Computed values

## SnMgSeTe [P3m1]
r²SCAN results
unit cell volume (4 atoms): 135.3 Å³

## In3GeO6 [R-3]
r²SCAN results
unit-cell volume (hexagonal axes): 755.4 Å³
number of formula units Z: 6
volume per atom: 12.59 Å³

## RuSbZr [P63mc]
r²SCAN results
unit cell volume: 118.2 Å³
number of formula units Z: 2

## L21 Co2FeSn
r²SCAN results
volume of the unit cell: 211.8 Å³
number of formula units Z: 4

## Ac2CuSbTe5 [Pnma]
r²SCAN results
unit cell volume (Z = 4): 1176 Å³
volume per atom: 32.67 Å³

## B6NP4As [P3m1]
PBEsol results
cell volume V (Z = 1): 131.9 Å³

## C2Hf4PSb [P-6m2]
HSE06 results
unit cell volume (8 atoms): 129.5 Å³
volume per atom: 16.19 Å³

## Ni2SnCuIn2 [P-6m2]
LDA results
unit-cell volume: 98.23 Å³
number of formula units Z: 1

## Ga2MgS2Se2 [R-3m]
r²SCAN+rVV10 results
cell volume V (hexagonal axes): 471.9 Å³
number of atoms in the cell: 21

## TiPtS2Se2 [P-3m1]
rev-vdW-DF2 results
unit cell volume: 122.9 Å³
number of formula units Z: 1
volume per atom: 20.48 Å³

## Al3GaNP3 [Pmm2]
r²SCAN results
volume of the unit cell (8 atoms): 138.9 Å³

## C11H15ClN4O [P-1]
r²SCAN+rVV10 results
cell volume: 585.0 Å³
number of atoms in the cell: 64
volume per atom: 9.140 Å³